Compound & Space group & Theory & Remark & Net moment [μB/formula unit] \\
\hline
Mn$_{2}$LuO$_{5}$ & Pbam, No. 55 & DFT (r2SCAN) & - & 0.00 \\
Sn$_{5}$Ni$_{2}$Na$_{5}$As$_{6}$ & P3m1, No. 156 & DFT (r2SCAN) & - & 0.00 \\
AlPtCoNb & F222, No. 22 & DFT-PBEsol & another spin order may be lower & 1.01 \\
Ir$_{7}$Ni$_{2}$CoFe$_{2}$ & Cmm2, No. 35 & DFT (LDA) & another spin order may be lower & 4.56 \\
RaBe2Cl6 & C2 & r2SCAN+rVV10 & - & 0.00 \\
BeSn(BO3)2 & R-3 & DFT (r2SCAN) & - & 0.00 \\
In$_{3}$Ti$_{4}$B$_{2}$ & Cmmm, No. 65 & DFT (r2SCAN) & the magnetic order is undecided & 0.00 \\
Co$_{2}$OF$_{3}$ & Imma, No. 74 & r2SCAN+U & - & 1.00 \\
Ta$_{2}$Se & P4/nmm, No. 129 & DFT (r2SCAN) & - & 0.00 \\
Ni$_{2}$PtCo$_{3}$Fe$_{4}$ & P4mm, No. 99 & DFT (r2SCAN) & another spin order may be lower & 19.41 \\
rhombohedral lanthanum ferrite & - & BEEF-vdW & other calculations of this phase find no net moment & 3.42 \\
PuH2 & Fm-3m & DFT (r2SCAN) & - & 0.00 \\
Ba3MnTaO7 & Aea2 & DFT (r2SCAN) & another spin order may be lower & 4.00 \\
MoTiNb$_{2}$O$_{8}$ & Pmmm, No. 47 & DFT-PBE & another spin order may be lower & 1.37 \\
Co5AlCu & I4mm & DFT-PBEsol & another spin order may be lower & 6.63 \\
TlTh$_{2}$Sb & R$\bar{3}$m, No. 166 & DFT (LDA) & - & 0.00 \\